- triclinic C15H18N2O2S [P-1], H vacancy, atomic position 2i: 0.38, 0.48, 0.26: r2SCAN+rVV10 with HSE06 band edges transition level above valence band (+1/0) 0.93 eV, transition level below conduction band (+1/0) 3.02 eV, transition level above valence band (0/-1) 3.10 eV, transition level below conduction band (0/-1) 0.85 eV
- orthorhombic CuBa2O3(001) surface [Immm]: r²SCAN surface ionization energy 2.0 eV
- triclinic SmKHP3O10 [P-1], temperature: 600 K: r²SCAN lattice thermal conductivity 0.93 W/(m K), isotopically pure lattice thermal conductivity 0.93 W/(m K), lattice thermal conductivity in 100 nm grains 0.87 W/(m K), lattice thermal diffusivity 0.35 mm²/s, isochoric heat capacity 2.61 MJ/(m³ K), heat capacity weighted anharmonic linewidth percent of frequency 7.5
- Pd5TlAs [P4/mmm]: r²SCAN mean on site force constant (Pd) 113 N/m, mean on site force constant (Tl) 114 N/m, mean on site force constant (As) 170 N/m
- Ca3SeS2 [P-3m1], holes: HSE06+SOC highest power factor over relaxation time (with a coefficient of at least 100 microvolt per K, 300 K) 4.0 ×10¹⁰ W/(m K² s)
- aluminum nitride (AlN), N vacancy next to a Ga dopant on an Al site: HSE transition level above valence band (+3/+2) 0.83 eV, transition level below conduction band (+3/+2) 4.77 eV, transition level above valence band (+2/+1) 0.84 eV, transition level below conduction band (+2/+1) 4.76 eV, transition level above valence band (+1/0) 4.06 eV, transition level below conduction band (+1/0) 1.53 eV
- orthorhombic AgRu2W [Cmcm]: optB88-vdW (remark: doubtful: it includes the strain energy of another functional's geometry) formation energy 0.3 eV/atom
- melt-quenched amorphous Nb-Ti-W-Si-O (cation ratio Nb:Ti:W:Si = 62:20:11:7): r2SCAN+rVV10 (remark: a learned potential made the glass; the cells have voids) mean Born charge (Nb) 6.11 e, mean Born charge (O) -2.35 e, mean Born charge (Si) 4.16 e, mean Born charge (Ti) 5.06 e, mean Born charge (W) 5.79 e
- orthorhombic AgRb3I4 [Cmmm], same cell size and shape as Rb3InI4: HSE calculated smallest direct gap 3.763 eV
- P63/mmc PtSn(10-10) on R-3m MgAl2Se4(0001): r2SCAN+rVV10 (remark: this method failed a lab check: work of separation) work of separation 0.26 J/m²
- RbLiNa2SeS [Imm2]: MACE-MPA-0 (machine-learned potential) lowest optical phonon at the zone centre (negative if imaginary) -126.9 cm⁻¹
- orthorhombic SnLa4 [Imma]: r²SCAN mean Bader charge (La) 0.43 e, mean Bader charge (Sn) -1.73 e